CdAsP (space group No. 24) | r²SCAN | a-axis hole effective mass 0.38 mₑ | hole mass parallel to the c-axis 0.73 mₑ | hole eff. mass (b direction) 0.81 mₑ
Mg2WB6 (space group No. 191) | r²SCAN | formation energy from the elements -0.29 eV per atom